SevenNet-l3i5 (machine-learned potential) predicts that OsZrSi (P-62m, #189) has a bulk elastic modulus of 207 GPa.
DFT (r2SCAN) gives BaTiO3 (barium titanium oxide) (C2/m, #12) a m_e*[010] of 2.2 m_0, an electron effective mass along [001] of 2.9 m_0 and a conduction-band effective mass along the bc-plane normal of 10 m_0. In the lab, BaTiO3 (P4mm) shows an electron mass of 6.5 m_e (n-type). In the lab, BaTiO3 (phase not stated) shows an electron mass of 10 m_e (smallest effective mass, slightly oxygen-deficient).
DD-RSH-CAM gives fluorine substituting for selenium in monoclinic arsenic(III) selenide (P2_1/c, #14) (Wyckoff 4e, x = 0.13, y = 0.62, z = 0.6) a zero-phonon line (ZPL) for hole capture at q = 0 of 1.13 eV, a reorganization energy for hole capture by the q = 0 defect of 0.58 eV, a mean phonon energy of the q → q + 1 hole-capture transition with q = 0 of 16 meV, a lower bound on the Huang–Rhys factor S for hole capture in charge state 0 of 36.5, a classical barrier for nonradiative hole capture in charge state 0 of 0.13 eV and a photoluminescence peak energy for radiative recombination of a valence-band hole with the defect in charge state 0 of 0.55 eV.
r²SCAN+rVV10 predicts that NH4CrI3 (Cc, #9) has a volume of 20.8 Å³ per atom.
DFT (r2SCAN) gives VNaI3 (P6_3/mmc, #194) (remark: not the ground state) a softest optical mode frequency at q = 0 (negative if unstable) of -78.50 cm⁻¹.
r²SCAN+rVV10 gives La4As3Se (I4/mmm, #139) a G of 44.3 GPa, a Young's modulus of 111 GPa, a Poisson's ratio of 0.25, a density of 6.14 g/cm³, a hydrostatic bulk modulus of 73.9 GPa and a universal anisotropy factor A_U of 1.1.
r²SCAN+rVV10 gives Bi2SrO4 (Pnma, #62) a volume of 16.3 Å³ per atom.
DFT-PBEsol predicts that Ru2TaZrBa4O12 (R-3m, #166) (-1% equibiaxial strain in (0001)) (remark: doubtful: the average over energy may be far from the value at the Fermi level itself, and can even change the other way) has a D(E) averaged from about 0.4 eV below to about 0.4 eV above E_F of 0.301 states/eV per atom and a spin polarisation near the Fermi level of -60.96 %.
PBEsol+SOC predicts that chromium substituting for germanium in GeCu2O4 (C2/c, #15) (substituted fraction x = 1/4) has a M_tot per cell of 0.004 Bohr magnetons, a largest atomic spin magnetic moment of 0.415 Bohr magnetons and a highest atom-resolved orbital moment m_L in absolute value of 0.025 Bohr magnetons.
r²SCAN+U gives UTlF5 (P2_1/c, #14) an opposite-spin valence band edge below the VBM of 2.16 eV and an energy separation between the spin-up and spin-down conduction band minima of 0.93 eV.
r²SCAN+rVV10 gives amorphous S-Ga-Ge (20 at.% Ga and 18 at.% Ge, balance S) (remark: a learned potential made the glass; its conductivities tend to be high) a Cahill–Pohl κ_min at room temperature of 0.46 W m-1 K-1, a glass-limit thermal conductivity from Cahill's formula for T ≫ Θ_D of 0.48 W m-1 K-1, a longitudinal sound velocity of 3.45 km/s and a shear-wave velocity V_S of 1.96 km/s.
r²SCAN+rVV10 predicts that K2UAsS5 (Cmc21) has a formation energy relative to the convex hull of 85 meV/atom, a cohesion energy of 4.08 eV per atom, a density of 3.73 g/cm³ and a spin-orbit-corrected formation energy per atom of -1.170 eV per atom.
DFT (r2SCAN) gives CaFe2O4-type Er2BaO4 a bulk elastic modulus of 133 GPa.
DFT (r2SCAN) gives CaMgB12 (P4/mmm) a d_NN(B–B) of 1.65 Å, a NN Mg–B separation of 3.02 Å and a NN Ca–B separation of 3.03 Å.
DFT (r2SCAN) gives La6C2NSe3 (C2/m, #12) an electron occupation of the 2p subshell per nitrogen atom of 4.0, a centre of gravity of the occupied N 2p states with respect to the Fermi energy of -2.44 eV, an electron occupation of the 4p subshell per selenium atom of 4.5 and a centre of gravity of the occupied Se 4p states with respect to the Fermi energy of -3.61 eV.
DFT-PBEsol predicts that the (100) face of GaMgSrGe2 (I-4m2, #119) (film thickness 4.3 Å) has an E_surf of 0.84 J m⁻².